With r2SCAN, we obtain for UHf2N4 in Cmcm a maximum local magnetic moment of 1.36 μB, a μ_0M_s of 0.00 T and a min(E_non-FM) − E_FM of -28 meV per magnetic atom.
With r2SCAN, we obtain for FeCuSrF₇ in C2/c, monoclinic a spin polarisation of the current along its most favourable direction of 0.0 %, a maximum altermagnetic splitting ΔE_max of 0.00 eV and an average altermagnetic spin splitting of 0.000 eV.
With G0W0 from r²SCAN, we obtain for CsBH₄S₄ in Cc, monoclinic (start: r²SCAN) a lowest direct r2SCAN+G0W0 bandgap of 6.58 eV and an energy difference between the lowest direct and fundamental quasiparticle gaps (G₀W₀, r²SCAN starting point) of 0.08 eV.
With PET-MAD-S 1.6 (machine-learned potential), we obtain for WNb₂CN₂ in P3m1, trigonal an E_form of -0.9 eV/atom.
With PBEsol, we obtain for a (112̄0)-oriented Al₂PAs surface in P3m1, trigonal (7.9 Å film) a calculated direct band gap of 1.698 eV.
Calculations on MgLiSb in P4₂/mmc, tetragonal with r2SCAN yield a volume of 24 Å³/atom.
With HSE06 with spin-orbit coupling, we obtain for Na4BaBi2 in R-3m a calculated E_g of 0.1 eV.
With r2SCAN, we obtain for Mn₄Si in C2/m, monoclinic a density of 6.28 g/cm^3, a cohesive energy of 3.64 eV/atom and a DOS at E_F of 0.71 per eV per atom.
Calculations on Nb₂Ti in P3̄m1, trigonal with LDA yield a D(E) averaged from about 0.2 eV below to about 0.2 eV above E_F of 1.424 states/eV per atom and an avg. Fermi velocity v_F of 2.779 10⁵ m/s.
Calculations on YCCl in C2/m with r²SCAN+rVV10 yield an energy width ΔE of the transparent range above the lowest plasmon resonance of 0.00 eV, a CIE 1976 a,b chroma of 18, an a* of -2, a b* component in CIE L*a*b* color space of 17, a lowest plasma energy ħω_p over all polarisations of 0.38 eV and a solar absorptivity of a planar surface of 52 %.
Calculations on YSi2NbO8 in I-4m2 with HSE06@PBE yield a calculated E_g of 4.9 eV.
Calculations on La2AcTaO7 in Cmcm with r2SCAN yield an E_form of -3.6 eV/atom.
With rVV10, we obtain for a nanosheet of ZnPbO₂ in P4mm, tetragonal (3 layers) a cleavage energy of 0.6 J/m^2.
Calculations on SrI₂ in Pnnm, orthorhombic (temperature: 300) with Boltzmann equation in PET-MAD, on a structure that the potential relaxed and DFT didn't yield a relative coherence contribution to the lattice thermal conductivity at 300 K (BTE, machine-learned potential) of 16 %, a relative weight of the four-phonon channel in the scattering of phonons that carry heat, from MLIP-based Boltzmann transport at 300 K of 28 % and a mean free path above which phonons carry half of the heat at 300 K (Boltzmann transport, machine-learned potential) of 3.2 nm.
Calculations on a sheet of Al2GeI2 (two layers, parallel, I over Ge) with LDA yield a D(E) averaged from about 0.2 eV below to about 0.2 eV above E_F of 0.221 states/eV per atom and an adhesion energy between the two layers of 0.146 J/m^2.
Calculations on Pd2CuAu in P3m1 (on the lattice of Pd2CuIn) with PBEsol yield a ρλ product along [001] of 16.31 10⁻¹⁶ Ω m².
Calculations on LaSrN₃ in P4/mmm, tetragonal with r2SCAN yield an E_form of -0.9 eV/atom.
Calculations on MgHfZr in P4/nmm with r2SCAN yield a mean linear thermal expansion coefficient at 300 K within the full quasi-harmonic approximation (r2SCAN) of 11.2 ×10⁻⁶ K⁻¹ and a r²SCAN fraction of the positive part of CTE(300 K) compensated by modes with γ_i < 0 of 0.0 %.
Calculations on Ru2Ir in P-3m1 with PBEsol yield an a-axis length of 2.677 Å, a cell length c of 6.561 Å, a density of 16.08 g/cm^3 and an average nearest-neighbor distance of 2.644 Å.
Calculations on ScLaSi₂O₇ in C2, monoclinic (+2.4% biaxial strain in the (010) plane) with PBEsol yield an average electron effective mass of 2.27 mₑ.
Calculations on AlLa₄Te₃ in Pm3̄m, cubic with r²SCAN+rVV10 yield an E_form of -1.5 eV/atom.
With PBE, we obtain for the (010) surface of TaVP2 in Imm2 (4.9 Å film) a D(E) averaged from about 0.2 eV below to about 0.2 eV above E_F of 0.880 states/eV per atom.
With HSE06, we obtain for ScAsO₄ in I4₁/a, tetragonal a calculated E_g of 5.6 eV.
Calculations on MnGeF8 in C2/c with r²SCAN+U (remark: the magnetic order is undecided) yield a magnetization M of 0.0 Bohr magnetons per atom.